compound & symmetry & theory & remark & result \\
\hline
ScPd$_3$(110)/indium antimonide (110) & - & r2SCAN+rVV10 & this method failed a lab check: work of separation & work of separation (WoS) 2.58 J/m^2 \\
Cd$_4$OS$_3$ & No. 31 & r2SCAN meta-GGA & signs depend on the cell's orientation & r$_{33}$^ion 0.94 pm/V; r$_{51}$^ion -0.55 pm/V; r$_{23}$^ion -0.48 pm/V; r$_{42}$^ion -0.47 pm/V; r$_{13}$^ion -0.47 pm/V \\
ScAgTe$_2$ & No. 115 & r2SCAN+rVV10 & - & zz component of the Te electric-field-gradient tensor in its principal axis system 17.8 ×10²¹ V/m²; asymmetry parameter of the electric field gradient at Te 0.68 \\
tantalum nitride (10$\bar{1}$1) (P$\bar{6}$2m)/tungsten trioxide (001) & - & r2SCAN+rVV10 & this method failed a lab check: work of separation & work of separation (WoS) 2.14 J/m^2 \\